DFT results

Formula & Symmetry & Method & Result \\
\hline
orthorhombic IrYGe & Pnma, no. 62 & r2SCAN & volume of the conventional unit cell 224.0 Å³; number of formula units Z 4 \\
InNbS4 & Cmmm & PBEsol & unit-cell volume 265.3 Å³; number of atoms in the cell 12 \\